DFT results

r2SCAN+rVV10 predicts that GaAlNP [P3m1] has a unit cell volume of 61.61 Å³ and a number of formula units Z of 1. PBEsol gives Cd6S4SeTe [P3m1] a unit cell volume of 319.0 Å³ and a number of formula units Z of 1. vdW-DF2 predicts that HgCdSe2 [R3m] has a unit cell volume (hexagonal axes) of 797.1 Å³ and a number of formula units Z of 6. PET-MAD-S 1.6 (machine-learned potential) predicts that TaNbTe8 [P422] has a unit cell volume of 303.5 Å³ and a number of formula units Z of 1. PET-MAD-S 1.6 (machine-learned potential) predicts that TiTaNbIr [F-43m] has a unit cell volume (16 atoms) of 260.8 Å³. PBEsol gives Au2AgCu2In [P-6m2] a unit cell volume (Z = 1) of 94.87 Å³. BEEF-vdW predicts that Ga4SbP3 [P63mc] has a unit cell volume (16 atoms) of 370.0 Å³. r2SCAN+U gives NiGeTeO6 [P312] a unit cell volume (9 atoms) of 95.31 Å³.